Calculated properties

crystal & space group & method & remark & result & expt. \\
\hline
V$_2$HgRb$_2$O$_7$ & No. 166 & r2SCAN & - & convex hull distance ΔE$_{hull}$ 57 meV/atom; cohesive energy (E$_{coh}$) 4.73 eV per atom; theoretical density 4.12 g/cm3; formation enthalpy with spin-orbit coupling -2.126 eV per atom & - \\
monoclinic KYSnSe4 & P2_1 & r²SCAN+rVV10 & - & convex hull distance ΔE$_{hull}$ 61 meV/atom; cohesive energy (E$_{coh}$) 4.10 eV per atom; theoretical density 4.50 g/cm3; formation enthalpy with spin-orbit coupling -1.304 eV per atom & - \\
CuYBaSeS$_2$ & No. 63 & r2SCAN & - & convex hull distance ΔE$_{hull}$ 21 meV/atom; cohesive energy (E$_{coh}$) 5.00 eV per atom; theoretical density 4.89 g/cm3 & - \\
PtCdF$_6$ & No. 148 & r2SCAN & - & convex hull distance ΔE$_{hull}$ 0.0 meV/atom; cohesive energy (E$_{coh}$) 3.43 eV per atom; theoretical density 6.34 g/cm3; formation enthalpy with spin-orbit coupling -1.941 eV per atom & density = 6.28 g/cm³ (LiSbF6 type, powder) \\
C$_9$H$_{13}$CuIN$_9$S$_3$ & No. 2 & r²SCAN+rVV10 & - & convex hull distance ΔE$_{hull}$ 229 meV/atom; cohesive energy (E$_{coh}$) 4.40 eV per atom; theoretical density 2.13 g/cm3; formation enthalpy with spin-orbit coupling -0.015 eV per atom & - \\
CaAgPuCl6 & P-31c & r²SCAN+rVV10 & - & convex hull distance ΔE$_{hull}$ 60 meV/atom; cohesive energy (E$_{coh}$) 4.03 eV per atom; theoretical density 4.13 g/cm3; formation enthalpy with spin-orbit coupling -2.130 eV per atom & - \\
ZnBeTe2 & I-42d & r²SCAN+rVV10 & - & convex hull distance ΔE$_{hull}$ 6 meV/atom; cohesive energy (E$_{coh}$) 3.14 eV per atom; theoretical density 5.46 g/cm3; formation enthalpy with spin-orbit coupling -0.481 eV per atom & - \\
Na2RuO4 & P21/c & r2SCAN & - & convex hull distance ΔE$_{hull}$ 0.0 meV/atom; cohesive energy (E$_{coh}$) 4.30 eV per atom; theoretical density 3.98 g/cm3 & - \\
CuNa$_3$O$_3$ & No. 136 & r2SCAN & - & convex hull distance ΔE$_{hull}$ 17 meV/atom; cohesive energy (E$_{coh}$) 3.52 eV per atom; theoretical density 3.26 g/cm3 & - \\
ThPb$_3$Li$_2$Te$_6$ & No. 12 & r²SCAN+rVV10 & - & convex hull distance ΔE$_{hull}$ 22 meV/atom; cohesive energy (E$_{coh}$) 3.70 eV per atom; theoretical density 7.06 g/cm3; formation enthalpy with spin-orbit coupling -0.823 eV per atom & - \\
Ru$_3$ErBa$_4$O$_{12}$ & No. 8 & r2SCAN & 4f levels left out & convex hull distance ΔE$_{hull}$ 5 meV/atom; theoretical density 6.97 g/cm3; net magnetic moment excluding 4f moments 0.00 μB per formula unit & - \\
CaPuCl6 & R-3 & r²SCAN+U & - & convex hull distance ΔE$_{hull}$ 7 meV/atom; theoretical density 3.53 g/cm3 & - \\